{"formula": "Cs2Zr6Te9", "sg": "P-62m", "xc": "rev-vdW-DF2", "cell volume (17 atoms) [Å³]": 531.8, "volume per atom [Å³]": 31.28}
{"formula": "IrPt3Si4", "sg": "Pm", "xc": "DFT-PBEsol", "volume of the conventional unit cell [Å³]": 117.6, "number of formula units Z": 1, "volume per atom [Å³]": 14.70}
{"formula": "Li2TaNbO6", "sg": "I4mm", "xc": "DFT-PBE", "volume of the conventional unit cell (20 atoms) [Å³]": 254.0}
{"formula": "Ti6C5O", "sg": "C2/m", "xc": "DFT (r2SCAN)", "volume of the conventional unit cell (24 atoms) [Å³]": 241.4}